First-principles data

According to r²SCAN with spin-orbit coupling, intermetallic BaAgPb₃ (space group I4mm, No. 107) has a mean spin splitting at the Fermi level in r2SCAN of 189 meV. According to rev-vdW-DF2, NaH2Se(SeH) (space group Cc) has a net magnetic moment of 0.00 μB/atom. At the PET-OMAD-S (machine-learned potential) level, the mercury zinc sulfide HgZn₂S₃ (space group P3m1, No. 156) shows a volume of 21.1 Å³/atom. At the DFT (r2SCAN) level, the lithium iridium silicide Li₃IrSi (space group R3m, No. 160) shows a density of 6.01 g/cm³, a cohesive energy of 3.78 eV/atom and a states at Fermi level of 0.305 per eV per atom. At the DFT (r2SCAN) level, ScCu4Al (space group F-43m) shows a density of 6.62 g/cm³, an energy above competing phases of -16 meV/atom, a cohesive energy of 4.17 eV/atom and a states at Fermi level of 0.12 per eV per atom. According to DFT (PBE), an ultrathin sheet of lead selenide PbSe (space group Cmcm, No. 63) (N = 4 layers) has a computed smallest direct gap of 0.885 eV. Experiment gives bulk PbSe (rocksalt, Fm-3m) a smallest direct gap of 0.29 eV (300 K). According to hybrid DFT (HSE06), AgHg2InSe4 (space group I-42m) has a computed least direct gap of 0.36 eV. At the DFT (PBE) level, InAlO3 (space group Pnma) shows a density of 6.22 g/cm³, an energy above competing phases of 63 meV/atom and a cohesive energy of 5.23 eV/atom. According to DFT (PBEsol), the point defect Si_B (site 1 of 3) in Al₂B₃N₅ (space group R3m, No. 160) (1 out of 12) has a lattice constant a of 2.796 Å, a lattice constant c of 34.71 Å, a mean distance from the doped site to its 4 nearest neighbours of 1.766 Å and a change in volume per atom of 1.876 %. At the r²SCAN fit to orders, Monte Carlo level, AgCr₂Te₃I (space group Ima2, No. 46) shows a Curie temperature by the fit to orders of 247 K. At the DFT (PBEsol) level, a (112̄0)-oriented surface of GaAlPSb (space group R3m, No. 160) (8.3 Å thick layer) shows a surface ionization energy of 5.03 eV. According to DFT (PBEsol), a (10-10) film of MnBi (about 11 Å thick, with As for the outermost Bi) has a computed band gap of 0.00 eV. At the DFT (r2SCAN) level, bcc Rb shows a phonon-limited resistivity at 300 K of 5.0 μΩ cm. In the lab, Rb (Im-3m) shows a resistivity of 12.5 μΩ cm (bcc, 293 K). At the PET-OMAD-S (machine-learned potential) level, cubic GaAs (ε_[110] = -2.4%, uniaxial) shows a lowest optical phonon at the zone centre (negative if imaginary) of 257.3 cm⁻¹. According to r²SCANh, Ba₂La₂MgTi₃O₁₂ (space group R3̄m, No. 166) has a computed least direct gap of 3.72 eV, a density of 6.14 g/cm³ and an energy above competing phases of 21 meV/atom. According to r²SCAN+rVV10, the sodium mercury antimonide NaHgSb (space group P6₃mc, No. 186) has a density of 7.46 g/cm³, a cohesive energy of 1.90 eV/atom and a states at Fermi level of 0.038 per eV per atom.